Computed values

compound; symmetry; functional; theoretical Vickers hardness (Hv, empirical model) [GPa]; polycrystalline longitudinal sound velocity [km s⁻¹]; polycrystalline transverse sound velocity [km s⁻¹]; Debye characteristic temperature from elastic data [K]; measured
zinc blende BN; -; SevenNet-0 (machine-learned potential); 35.92; 14.10; 8.272; 1509; Knoop hardness 4700 kgf/mm² (cubic, HK 50), longitudinal speed of sound 16420 m/s (zincblende, orientational average, from measured elastic moduli), transverse speed of sound 11200 m/s (zinc blende, orientational average, inelastic X-ray scattering), Debye temperature 1700 K (zincblende, derived from infrared spectrum, infrared spectroscopy)
B4P3N; P-43m; GFN1-xTB (tight binding); 24.13; 11.64; 7.281; 1096; -